DFT results

Task: estimate the DFT-r2SCAN result for α-zinc metaphosphate (C2/c).
Answer: linear thermal expansion coefficient α<sub>a</sub> at 300 K 9.9 10⁻⁶/K, axial thermal expansivity (1/b)(db/dT) at 300 K 17.3 10⁻⁶/K and α<sub>c</sub>(300 K) -0.8 10⁻⁶/K
Experiment gives ZnP2O6 (amorphous) a linear thermal expansion coefficient of 6.8 10⁻⁶/K (298 K) and a linear thermal expansion coefficient of 7.3 10⁻⁶/K (glass, below glass transition, heated at 5 K/min).

Q: What does DFT-r2SCAN give for orthorhombic PRhZr (Pnma)?
A: The linear thermal expansion coefficient α<sub>a</sub> at 300 K is 9.2 10⁻⁶/K, the axial thermal expansivity (1/b)(db/dT) at 300 K is 7.5 10⁻⁶/K and the α<sub>c</sub>(300 K) is 9.2 10⁻⁶/K.

Q: What does DFT-r2SCAN give for tetragonal Cu<sub>3</sub>SbSe<sub>4</sub> (I-42m)?
A: The linear thermal expansion coefficient α<sub>a</sub> at 300 K is 11.0 10⁻⁶/K, the axial thermal expansivity (1/b)(db/dT) at 300 K is 11.0 10⁻⁶/K and the α<sub>c</sub>(300 K) is 11.0 10⁻⁶/K.
In the lab, it shows a linear thermal expansion coefficient of 12.4 10⁻⁶/K (300 K).

Task: estimate the DFT-r2SCAN result for HoNiC2 (Amm2, no. 38).
Answer: linear thermal expansion coefficient α<sub>a</sub> at 300 K 11.0 10⁻⁶/K, axial thermal expansivity (1/b)(db/dT) at 300 K 2.7 10⁻⁶/K and α<sub>c</sub>(300 K) 9.6 10⁻⁶/K

Q: What does DFT-r2SCAN give for wurtzite zinc oxide?
A: The linear thermal expansion coefficient α<sub>a</sub> at 300 K is 4.2 10⁻⁶/K, the axial thermal expansivity (1/b)(db/dT) at 300 K is 4.2 10⁻⁶/K and the α<sub>c</sub>(300 K) is 3.1 10⁻⁶/K.
As measured, it has a linear thermal expansion coefficient of 4.75 10⁻⁶/K (in the basal plane, 300 K) and a linear thermal expansion coefficient of 3 10⁻⁶/K (along c, 300 K).

Task: estimate the DFT-r2SCAN result for tetragonal Cu<sub>2</sub>HgO<sub>4</sub> (I4<sub>1</sub>/a).
Answer: linear thermal expansion coefficient α<sub>a</sub> at 300 K 12.7 10⁻⁶/K, axial thermal expansivity (1/b)(db/dT) at 300 K 12.7 10⁻⁶/K and α<sub>c</sub>(300 K) 2.4 10⁻⁶/K